{"compound": "tetragonal HfV₂Ga₄(100) slab", "space_group": "I4/mmm, tetragonal", "system": "terminated by 2 Ga over HfV₂", "method": "r2SCAN meta-GGA", "out-of-plane displacement of outer gallium atoms (positive away from the slab centre) [Å]": -0.01}